Simulation summary

Task: estimate the HSE06 result for NpNiYO₆ in P3̄1c, #163.
Answer: calculated band gap 2.52 eV

Q: What does r2SCAN give for RhPd2Al3 in P4/mmm?
A: The field gradient Vzz (Rh) is 0.85 ×10²¹ V/m², the field gradient's asymmetry (Rh) is 0.00, the field gradient Vzz (Pd) is 1.45 ×10²¹ V/m², the field gradient's asymmetry (Pd) is 0.00, the quadrupole coupling size (Pd) is 23.1 MHz and the highest NQR line (Pd) is 6.92 MHz.

Task: estimate the r2SCAN+rVV10 result for the (100) surface of La6P2Se3S in C2/m (ending in La2PSe over La2SeS).
Answer: tensile surface stress averaged over directions 1.2 N/m

Q: What does r2SCAN+rVV10 give for NiPt2Se6 in C2/m?
A: The rms displacement along one axis at 298 K (Ni) is 0.086 Å, the rms displacement along one axis at 298 K (Pt) is 0.080 Å and the rms displacement along one axis at 298 K (Se) is 0.091 Å.

Q: What does PBEsol give for ScHfZr3 in Cm (+1.6% biaxial strain in the (001) plane)?
A: The lowest optical phonon at the zone centre (negative if imaginary) is 90.76 cm⁻¹.

Q: What does PBEsol give for wolframite-type scandium orthoniobate?
A: The lowest optical phonon at the zone centre (negative if imaginary) is 136.5 cm⁻¹, the mean lattice thermal conductivity at 300 K is 7.364 W/(m K) and the mean lattice thermal conductivity at 300 K with a single isotope of each element is 7.367 W/(m K).

Q: What does r2SCAN give for Zn₅Cu₃Y₂ in P4̄m2, #115?
A: The mean Bader basin volume (Y) is 16.1 Å³, the mean Bader basin volume (Cu) is 16.8 Å³ and the mean Bader basin volume (Zn) is 17.2 Å³.

Task: estimate the r2SCAN+rVV10 result for RbCs₅H₆ in C2/m, #12.
Answer: electron mass (at 12° from the normal to the ab plane) 0.47 m_e, electron mass (at 12° from a) 0.49 m_e and electron mass (along b) 0.50 m_e